TiCr$_{2}$Sc$_{2}$O$_{8}$ [C2/m, no. 12] by r2SCAN => volume 10.8 Å³/atom
CoAg$_{5}$F$_{8}$ [I$\bar{4}$, no. 82] by r²SCAN+U => volume 13.1 Å³/atom
TiSc$_{2}$Na$_{3}$Te$_{6}$ [C2/m, no. 12] by r²SCAN+rVV10 => volume 27.9 Å³/atom
CdHg2Zn2Te5 [R3m] by r2SCAN => volume 32.6 Å³/atom
chalcopyrite CdSnAs2 [I-42d] by HSE06+D3 => volume 27.1 Å³/atom
PdY$_{2}$Ge [Amm2, no. 38] by r²SCAN-L => volume 22.8 Å³/atom
In$_{2}$Ga$_{2}$B$_{2}$AsSb$_{5}$ [Pmm2, no. 25], 3 GPa by PET-OMAD-S (machine-learned potential) => volume 24.1 Å³/atom
Sn$_{2}$Ga$_{4}$PtPdCa$_{2}$ [Amm2, no. 38] by r2SCAN => volume 21.2 Å³/atom